Task: estimate the PET-OMat-S (machine-learned potential) result for Al2Ag2La [No. 139].
Answer: isotropic shear modulus μ (Hill approximation) 26.10 GPa, VRH Young's modulus 70.10 GPa, second-order elastic constant C11 109.2 GPa, second-order elastic constant C12 49.20 GPa, second-order elastic constant C13 64.54 GPa and second-order elastic constant C33 93.34 GPa